Computed values

At the DFT-r2SCAN level, Eu(BF4)2 (C2/m) shows a magnetisation of 0.64 T. According to DFT-r2SCAN, Cr2Rh6Pd (C2/m) has a magnetisation of 0.26 T and a spin polarisation at Fermi level of 27 %. According to DFT-r2SCAN, PdRh$_2$Ni (P4/mmm) has a magnetisation of 0.72 T and a spin polarisation at Fermi level of -43 %. At the DFT-r2SCAN level, Ba4Sr3Mg (P4/mmm) shows a magnetisation of 0.006 T and a spin polarisation at Fermi level of -15 %. At the DFT-r2SCAN level, Cu$_2$Ba$_5$ (C2/c) shows a magnetisation of 0.028 T and a spin polarisation at Fermi level of 9 %. According to DFT-r2SCAN, PtIr$_2$Fe (I$\bar{4}$m2) has a magnetisation of 0.77 T and a spin polarisation at Fermi level of -17 %. According to DFT-r2SCAN, Fe$_4$ZrB$_2$ (P4$_2$/mnm) has a magnetisation of 1.29 T and a spin polarisation at Fermi level of 11 %. At the r2SCAN+rVV10 level, C$_{12}$H$_{38}$CuO$_{14}$S$_8$ (P$\bar{1}$) shows a magnetisation of 0.017 T. At the r2SCAN+rVV10 level, C$_{14}$H$_{12}$Br$_2$CoO$_6$ (C2/c) shows a magnetisation of 0.093 T. At the DFT-r2SCAN level, Mn$_{23}$Th$_6$ (Fm$\bar{3}$m) shows a magnetisation of 0.65 T and a spin polarisation at Fermi level of 2 %. According to DFT-r2SCAN, Ba3RhO5 (P4/mbm) has a magnetisation of 0.22 T. According to r2SCAN+U, Li2Ni(CO3)2 (P21/c) has a magnetisation of 0.21 T. At the r2SCAN+rVV10 level, Ta$_4$GaTe$_4$S$_4$ (F$\bar{4}$3m) shows a magnetisation of 0.035 T. At the r2SCAN+rVV10 level, Sc$_2$NaRb$_3$Cl$_9$ (P$\bar{3}$m1) shows a magnetisation of 0.029 T and a spin polarisation at Fermi level of 100 %. At the DFT-r2SCAN level, ZnIrFe (Imm2) shows a magnetisation of 1.07 T and a spin polarisation at Fermi level of -47 %. At the r2SCAN+U level, Ca3Mn2AmO8 (P4mm) shows a magnetisation of 0.41 T and a spin polarisation at Fermi level of 71 %. At the DFT-r2SCAN level, AlCo$_4$Zr (F$\bar{4}$3m) shows a magnetisation of 0.80 T and a spin polarisation at Fermi level of -51 %. According to DFT-r2SCAN, Ga$_2$Ca$_8$Ge (C2/m) has a magnetisation of 0.064 T and a spin polarisation at Fermi level of 69 %. At the DFT-r2SCAN level, Mn2Pt9In (P4/mmm) shows a magnetisation of 0.58 T and a spin polarisation at Fermi level of 18 %. According to DFT-r2SCAN, CoLu$_2$B$_6$ (Pbam) has a magnetisation of 0.16 T and a spin polarisation at Fermi level of 61 %. At the DFT-r2SCAN level, AuBa$_3$Si$_2$ (P2$_1$/c) shows a magnetisation of 0.040 T and a spin polarisation at Fermi level of 13 %. According to DFT-r2SCAN, Hf4NbGa3 (I4/mcm) has a magnetisation of 0.11 T and a spin polarisation at Fermi level of -28 %. At the DFT-r2SCAN level, IrZnSr$_3$O$_6$ (C2/c) shows a magnetisation of 0.078 T. At the DFT-r2SCAN level, CoMnB (Fmmm) shows a magnetisation of 0.80 T and a spin polarisation at Fermi level of 52 %.